Simulation summary

DFT-r2SCAN run on SnRhNiHf (F4̄3m) finished: electronic DOS at the Fermi energy = 0.61 per eV per atom